Computed values

crystal & space group & theory & remark & result \\
\hline
Bi2O2Se & I4/mmm & r²SCAN+D4 & - & volume of the unit cell 183.9 Å³; number of formula units Z 2 \\
monoclinic TiVCr₂N₄ & P2/m, monoclinic & DFT (r2SCAN) & - & volume of the unit cell 220.5 Å³; number of formula units Z 3 \\
rhombohedral ScV & R3̄m, rhombohedral & DFT (PBE) & doubtful & unit cell volume (hexagonal axes, Z = 3) 108.3 Å³ \\
hexagonal HgZnSe₂ & P6₃mc, hexagonal & PET-MAD-S 1.6 (machine-learned potential) & - & volume of the unit cell 208.5 Å³; number of formula units Z 2 \\
tetragonal Hf₂Ag & I4/mmm, tetragonal & DFT (PBEsol) & - & cell volume (6 atoms) 119.0 Å³; volume per atom 19.83 Å³ \\
orthorhombic MgPb₂ZnTe₄ & Pmm2, orthorhombic & AM05 & - & unit cell volume 307.8 Å³; number of formula units Z 1; volume per atom 38.48 Å³ \\
rhombohedral HgZn₃Se₄ & R3m, rhombohedral & DFT (LDA) & - & volume of the unit cell (hexagonal axes) 559.0 Å³; number of formula units Z 3; volume per atom 23.29 Å³ \\
SrMg5Pd2 & Immm & hybrid DFT (HSE06) & - & unit cell volume 371.4 Å³; number of atoms in the cell 16 \\
rhombohedral Ba₂PdGe & R3m, rhombohedral & BEEF-vdW & - & unit cell volume (hexagonal axes, Z = 3) 485.4 Å³; volume per atom 40.45 Å³ \\
orthorhombic Sr₂Ni₃Ag₄ & Fmmm, orthorhombic & DFT (PBEsol) & - & cell volume V 644.4 Å³; number of atoms in the cell 36 \\
hexagonal Ag₃Zn₃Al & P6₃/m, hexagonal & DFT (r2SCAN) & - & unit-cell volume 217.3 Å³; number of formula units Z 2 \\
BaSrIrCu & R3m & r²SCAN+rVV10 & - & cell volume (hexagonal axes, Z = 3) 387.2 Å³ \\
tetragonal NbPt₂ & I4/mmm, tetragonal & DFT (r2SCAN) & - & unit cell volume (6 atoms) 97.38 Å³ \\
hexagonal MoRh₅ & P6̄2m, hexagonal & DFT (r2SCAN) & - & conventional cell volume (Z = 1) 83.54 Å³ \\
tetragonal GeS₂ & P4₂/nmc, tetragonal & r²SCAN+rVV10 & - & conventional cell volume 133.0 Å³; number of atoms in the cell 6 \\
Ti3V2Mn3 & Immm & DFT (PBEsol) & - & cell volume V (16 atoms) 205.2 Å³ \\
trigonal GaBNP & P3m1, trigonal & SevenNet-0 (machine-learned potential) & - & unit cell volume 49.47 Å³; number of atoms in the cell 4 \\
BaSb & P-6m2 & SG4 & - & unit-cell volume (Z = 2) 165.3 Å³; volume per atom 41.32 Å³ \\
trigonal NaInB₂C₂ & P3̄m1, trigonal & DFT (PBEsol) & - & unit cell volume (6 atoms) 65.00 Å³ \\
monoclinic Y₂WMoSi₂C & Cm, monoclinic & SOGGA11 & - & unit-cell volume (Z = 2) 252.0 Å³ \\
rhombohedral LaLuO₃ & R3̄, rhombohedral & DFT (r2SCAN) & - & unit-cell volume (hexagonal axes, 30 atoms) 465.1 Å³ \\
orthorhombic CsLaCdTe₃ & Cmcm, orthorhombic & DFT (r2SCAN) & - & cell volume (24 atoms) 984.7 Å³ \\
tetragonal Sc₂TaCo₅B₂ & P4/mbm, tetragonal & DFT (r2SCAN) & - & unit cell volume (Z = 2) 234.8 Å³; volume per atom 11.74 Å³ \\
LiMgBN2 & I-4m2 & DFT (r2SCAN) & - & unit cell volume 125.9 Å³; number of atoms in the cell 10 \\
rhombohedral MgCdS₂ & R3̄m, rhombohedral & SevenNet-l3i5 (machine-learned potential) & - & unit cell volume (hexagonal axes) 233.8 Å³; number of formula units Z 3; volume per atom 19.49 Å³ \\
cubic Ag₁₂In₃Bi & Im3̄m, cubic & PET-OMAD-S (machine-learned potential) & - & conventional cell volume (32 atoms) 583.6 Å³ \\
monoclinic Pb₃SnO₄ & Pm, monoclinic & DFT (LDA) & - & unit-cell volume 142.3 Å³; number of formula units Z 1 \\
rhombohedral SrPbF₆ & R3̄, rhombohedral & PET-MAD-S 1.6 (machine-learned potential) & - & volume of the unit cell (hexagonal axes, Z = 3) 325.5 Å³ \\
monoclinic Ba₂Cr₂Ti₄O₁₃ & C2/m, monoclinic & r²SCAN+U & - & conventional cell volume (42 atoms) 528.8 Å³ \\
rhombohedral CaSn₂Bi₂ & R3̄m, rhombohedral & PET-OMAD-S (machine-learned potential) & - & conventional cell volume (hexagonal axes, Z = 3) 473.1 Å³ \\
tetragonal CdMg₃O₄ & P4̄m2, tetragonal & DFT (PBEsol) & - & unit cell volume 103.1 Å³; number of formula units Z 1; volume per atom 12.89 Å³ \\
trigonal LaGaTe₃ & P3m1, trigonal & vdW-DF2 & - & unit cell volume 203.5 Å³; number of atoms in the cell 5 \\